First-principles data

When PdSn (P63/mmc) is calculated with DFT (r2SCAN), the CIE L* is 85, the a* value is -5, the yellowness (b*) is 6 and the C* is 7.
We ran DFT (r2SCAN) on SrCaPtAu (No. 38) and found that its CIE L* is 74, its a* value is -2, its yellowness (b*) is 2 and its C* is 3.
When Ba4CdIn (P4/mmm) is calculated with DFT (r2SCAN), the CIE L* is 77, the a* value is 3, the yellowness (b*) is 11 and the C* is 12.
When Ca3GaAl (No. 63) is calculated with DFT (r2SCAN), the CIE L* is 82, the a* value is 1, the yellowness (b*) is 10 and the C* is 10.
When SnTaTe2 (P63/mmc) is calculated with r²SCAN+rVV10, the CIE L* is 70, the a* value is 4, the yellowness (b*) is 1 and the C* is 4.
We ran DFT (r2SCAN) on La2Ga3Ge (No. 187) and found that its CIE L* is 75, its a* value is 3, its yellowness (b*) is 1 and its C* is 4.
We ran DFT (r2SCAN) on NiRhPt (I4mm) and found that its CIE L* is 88, its a* value is -1, its yellowness (b*) is 3 and its C* is 3.
When Pt8Al2Si (C2/m) is calculated with DFT (r2SCAN), the CIE L* is 80, the a* value is -1, the yellowness (b*) is 4 and the C* is 4.